Simulation summary

HSE06+SOC predicts that the InGaAs (In fraction 0.1875)–GaAsP (P fraction 0.875) heterointerface, coherently strained to (001)-oriented GaAs has a conduction band discontinuity ΔEc (positive if higher in GaAs0.125P0.875) of 0.271 eV, a valence band discontinuity ΔEv (positive if higher in In0.1875Ga0.8125As) of 0.309 eV, a calculated band gap of In0.1875Ga0.8125As of 1.03 eV and a calculated band gap of GaAs0.125P0.875 of 1.61 eV.
hybrid DFT (HSE06) predicts that a neutral La vacancy in LaRuNAs in P4/nmm (32-atom cell) has a near-Fermi-level density of states (DOS, window half-width ≈ 0.4 eV) of 0.287 states/eV per atom.